Sr2CaNAs (P4/mmm) by PET-OMat-S (machine-learned potential) => cell volume V 125.9 Å³, number of formula units Z 1
RbPuP2S7 (P21/c) by r2SCAN meta-GGA => cell volume V (44 atoms) 1132 Å³
Ag2Al (I4/mmm) by SevenNet-l3i5 (machine-learned potential) => cell volume V (6 atoms) 102.7 Å³
Al3N2P (I-4m2) by DFT-LDA => cell volume V 155.2 Å³, number of atoms in the cell 12